Calculated properties

Compound, Symmetry, Theory, 1D u_rms(Ba) at 0 K [Å], 1D u_rms(Co) at 0 K [Å], 1D u_rms(F) at 0 K [Å]
Co₆Ba₄F₁₉, "C2, no. 5", r2SCAN+U, 0.037, 0.044, 0.064